DFT results

Fe4 Ta5 V1 [P4/mmm, No. 123] | r²SCAN | optical absorption per unit volume of a small spherical particle in water between 400 and 700 nm 11 μm²/μm³ | optical absorption per unit volume of a small spherical particle in water between 700 and 1350 nm 4.4 μm²/μm³
Ba1 Cu2 [P6/mmm, No. 191] | r²SCAN | optical absorption per unit volume of a small spherical particle in water between 400 and 700 nm 22 μm²/μm³ | optical absorption per unit volume of a small spherical particle in water between 700 and 1350 nm 7.6 μm²/μm³
tetragonal NiZn | r²SCAN | optical absorption per unit volume of a small spherical particle in water between 400 and 700 nm 26 μm²/μm³ | optical absorption per unit volume of a small spherical particle in water between 700 and 1350 nm 5.2 μm²/μm³
V2CoNiIr2Al2 [P-4m2] | r²SCAN | optical absorption per unit volume of a small spherical particle in water between 400 and 700 nm 7.3 μm²/μm³ | optical absorption per unit volume of a small spherical particle in water between 700 and 1350 nm 4.9 μm²/μm³
SrAu5Ga [I-4m2] | r²SCAN | optical absorption per unit volume of a small spherical particle in water between 400 and 700 nm 23 μm²/μm³ | optical absorption per unit volume of a small spherical particle in water between 700 and 1350 nm 4.4 μm²/μm³
G-phase Zr6Ni16Si7 | r²SCAN | optical absorption per unit volume of a small spherical particle in water between 400 and 700 nm 14 μm²/μm³ | optical absorption per unit volume of a small spherical particle in water between 700 and 1350 nm 5.8 μm²/μm³
Al3 Au3 Y1 [P21/m, No. 11] | r²SCAN | optical absorption per unit volume of a small spherical particle in water between 400 and 700 nm 15 μm²/μm³ | optical absorption per unit volume of a small spherical particle in water between 700 and 1350 nm 5.5 μm²/μm³
Au1 Ca5 Pd2 [I4/mcm, No. 140] | r²SCAN | optical absorption per unit volume of a small spherical particle in water between 400 and 700 nm 39 μm²/μm³ | optical absorption per unit volume of a small spherical particle in water between 700 and 1350 nm 6.5 μm²/μm³
Mg4Pd2PtAu [R-3m] | r²SCAN | optical absorption per unit volume of a small spherical particle in water between 400 and 700 nm 26 μm²/μm³ | optical absorption per unit volume of a small spherical particle in water between 700 and 1350 nm 1.8 μm²/μm³
Ag1 Se3 [I4/mmm, No. 139] | r²SCAN | optical absorption per unit volume of a small spherical particle in water between 400 and 700 nm 17 μm²/μm³ | optical absorption per unit volume of a small spherical particle in water between 700 and 1350 nm 0.71 μm²/μm³
Ag1 Bi4 Rh3 Sr2 [P-4m2, No. 115] | r²SCAN+rVV10 | optical absorption per unit volume of a small spherical particle in water between 400 and 700 nm 25 μm²/μm³ | optical absorption per unit volume of a small spherical particle in water between 700 and 1350 nm 7.8 μm²/μm³
In5 Nb1 Zr6 [Cmmm, No. 65] | r²SCAN | optical absorption per unit volume of a small spherical particle in water between 400 and 700 nm 13 μm²/μm³ | optical absorption per unit volume of a small spherical particle in water between 700 and 1350 nm 5.0 μm²/μm³
tetragonal Mn2Sb | r²SCAN | optical absorption per unit volume of a small spherical particle in water between 400 and 700 nm 14 μm²/μm³ | optical absorption per unit volume of a small spherical particle in water between 700 and 1350 nm 4.6 μm²/μm³
Ag1 Mg1 Se4 Sn2 [P2/m, No. 10] | r²SCAN | optical absorption per unit volume of a small spherical particle in water between 400 and 700 nm 7.6 μm²/μm³ | optical absorption per unit volume of a small spherical particle in water between 700 and 1350 nm 6.1 μm²/μm³
Ag1 Sb2 Sr1 [Pnma, No. 62] | r²SCAN+rVV10 | optical absorption per unit volume of a small spherical particle in water between 400 and 700 nm 17 μm²/μm³ | optical absorption per unit volume of a small spherical particle in water between 700 and 1350 nm 11 μm²/μm³
As1 P2 Sc3 [Pnma, No. 62] | r²SCAN | optical absorption per unit volume of a small spherical particle in water between 400 and 700 nm 13 μm²/μm³ | optical absorption per unit volume of a small spherical particle in water between 700 and 1350 nm 3.8 μm²/μm³
Ca3Y3Pd4 [Amm2] | r²SCAN | optical absorption per unit volume of a small spherical particle in water between 400 and 700 nm 29 μm²/μm³ | optical absorption per unit volume of a small spherical particle in water between 700 and 1350 nm 5.9 μm²/μm³
Ag5 Ga1 [C2/m, No. 12] | r²SCAN | optical absorption per unit volume of a small spherical particle in water between 400 and 700 nm 22 μm²/μm³ | optical absorption per unit volume of a small spherical particle in water between 700 and 1350 nm 1.8 μm²/μm³
Ag2 Pt1 Zn5 [I4/mmm, No. 139] | r²SCAN | optical absorption per unit volume of a small spherical particle in water between 400 and 700 nm 22 μm²/μm³ | optical absorption per unit volume of a small spherical particle in water between 700 and 1350 nm 2.1 μm²/μm³
Hf2 Ni1 Pd3 [P4mm, No. 99] | r²SCAN | optical absorption per unit volume of a small spherical particle in water between 400 and 700 nm 12 μm²/μm³ | optical absorption per unit volume of a small spherical particle in water between 700 and 1350 nm 8.1 μm²/μm³
Al1 In2 Se4 [I-42m, No. 121] | r²SCAN+rVV10 | optical absorption per unit volume of a small spherical particle in water between 400 and 700 nm 5.7 μm²/μm³ | optical absorption per unit volume of a small spherical particle in water between 700 and 1350 nm 12 μm²/μm³
Bi2 Pd7 Y1 [I4/mmm, No. 139] | r²SCAN | optical absorption per unit volume of a small spherical particle in water between 400 and 700 nm 15 μm²/μm³ | optical absorption per unit volume of a small spherical particle in water between 700 and 1350 nm 5.4 μm²/μm³
Cu5 Ni2 Zn5 [C2/m, No. 12] | r²SCAN | optical absorption per unit volume of a small spherical particle in water between 400 and 700 nm 21 μm²/μm³ | optical absorption per unit volume of a small spherical particle in water between 700 and 1350 nm 3.5 μm²/μm³
Fe3 Pd1 Ti4 [P4/mmm, No. 123] | r²SCAN | optical absorption per unit volume of a small spherical particle in water between 400 and 700 nm 13 μm²/μm³ | optical absorption per unit volume of a small spherical particle in water between 700 and 1350 nm 4.8 μm²/μm³
Cu2 F8 In1 [I422, No. 97] | r²SCAN | optical absorption per unit volume of a small spherical particle in water between 400 and 700 nm 4.5 μm²/μm³ | optical absorption per unit volume of a small spherical particle in water between 700 and 1350 nm 2.0 μm²/μm³
Au3 Ga4 La2 Sc1 [P-4m2, No. 115] | r²SCAN | optical absorption per unit volume of a small spherical particle in water between 400 and 700 nm 19 μm²/μm³ | optical absorption per unit volume of a small spherical particle in water between 700 and 1350 nm 5.5 μm²/μm³
ordered In0.5Al0.5O [R-3m, No. 166] | r²SCAN | optical absorption per unit volume of a small spherical particle in water between 400 and 700 nm 7.7 μm²/μm³ | optical absorption per unit volume of a small spherical particle in water between 700 and 1350 nm 3.3 μm²/μm³
Al1 In1 Pt4 Sc2 [P-3m1, No. 164] | r²SCAN | optical absorption per unit volume of a small spherical particle in water between 400 and 700 nm 16 μm²/μm³ | optical absorption per unit volume of a small spherical particle in water between 700 and 1350 nm 6.9 μm²/μm³
Au1 Sn1 [Fddd, No. 70] | r²SCAN | optical absorption per unit volume of a small spherical particle in water between 400 and 700 nm 9.0 μm²/μm³ | optical absorption per unit volume of a small spherical particle in water between 700 and 1350 nm 1.8 μm²/μm³
SrNiRhAl5 [Imm2] | r²SCAN | optical absorption per unit volume of a small spherical particle in water between 400 and 700 nm 21 μm²/μm³ | optical absorption per unit volume of a small spherical particle in water between 700 and 1350 nm 5.3 μm²/μm³
BiSc2O2 [I4/mmm] | r²SCAN | optical absorption per unit volume of a small spherical particle in water between 400 and 700 nm 19 μm²/μm³ | optical absorption per unit volume of a small spherical particle in water between 700 and 1350 nm 11 μm²/μm³
Ca8 Cu3 In4 N5 [Immm, No. 71] | r²SCAN | optical absorption per unit volume of a small spherical particle in water between 400 and 700 nm 15 μm²/μm³ | optical absorption per unit volume of a small spherical particle in water between 700 and 1350 nm 3.1 μm²/μm³